* Zr5AlSn3 (P63/mcm): DFT (r2SCAN) unit cell volume 387.5 Å³, number of formula units Z 2
* AlGaV2Se8 (C2): DFT (PBEsol) unit cell volume 603.7 Å³, number of formula units Z 2